Computed values

Task: estimate the BLYP result for SnHg3S4 in P-43m.
Answer: unit cell volume (8 atoms) 246.0 Å³ and volume per atom 30.75 Å³

Q: What does HISS give for Ni7AuAl4 in Pm?
A: The unit cell volume is 140.7 Å³ and the number of atoms in the cell is 12.

Q: What does DFT (r2SCAN) give for copper manganese antimonide (MnCuSb) in F-43m?
A: The unit cell volume is 225.5 Å³, the number of atoms in the cell is 12 and the volume per atom is 18.79 Å³.

Task: estimate the HISS result for Pb3SnSe3S in Cm.
Answer: unit cell volume (16 atoms) 450.9 Å³

Q: What does PET-OMAD-S+D3(BJ) (machine-learned potential) give for LiInGeS4 in I-4?
A: The unit cell volume is 307.3 Å³ and the number of formula units Z is 2.

Q: What does r2SCAN+rVV10 give for ThRhSb in F-43m?
A: The unit cell volume is 298.0 Å³ and the number of atoms in the cell is 12.

Q: What does DFT-PBE give for BaSr2Zr3O9 in P-3m1?
A: The unit cell volume (Z = 1) is 223.6 Å³ and the volume per atom is 14.91 Å³.

Task: estimate the DFT-PBE result for AuCuSn8 in C222.
Answer: unit cell volume (20 atoms) 509.8 Å³

Q: What does DFT-PBE give for SrCu4CTe in R3m?
A: The unit cell volume (hexagonal axes) is 360.1 Å³ and the number of atoms in the cell is 21.

Task: estimate the DFT-PBEsol result for AgInOS in R3m.
Answer: unit cell volume (hexagonal axes) 192.4 Å³ and number of formula units Z 3

Task: estimate the rev-vdW-DF2 result for PtZrSe3Te in Pm.
Answer: unit cell volume 143.1 Å³ and number of atoms in the cell 6

Task: estimate the DFT (r2SCAN) result for Bi3TiO7 in C2221.
Answer: unit cell volume 616.4 Å³, number of formula units Z 4 and volume per atom 14.01 Å³

Task: estimate the PET-OMAD-S (machine-learned potential) result for ScZrBi in I4/mmm.
Answer: unit cell volume 281.1 Å³ and number of formula units Z 4

Task: estimate the vdW-DF-cx result for rutile tin dioxide.
Answer: unit cell volume (6 atoms) 73.32 Å³

Task: estimate the BEEF-vdW result for Pb2SnSe3 in Immm.
Answer: unit cell volume 362.9 Å³ and number of atoms in the cell 12

Task: estimate the DFT (r2SCAN) result for MgTiON in P4/mmm.
Answer: unit cell volume 38.20 Å³ and number of atoms in the cell 4